Calculated properties

DFT-PBE run on LaV2B6 (Immm) finished: net magnetic moment = 0.00 μB/atom
DFT-r2SCAN run on Ca6Ge2SO (Fm-3m) finished: volume = 24.5 Å³/atom
r2SCAN+rVV10 run on TlRh2SbO6 (R-3) finished: bulk modulus = 71 GPa
DFT-r2SCAN run on K2Cr2O7 (Cm) finished: net magnetic moment = 0.00 μB/atom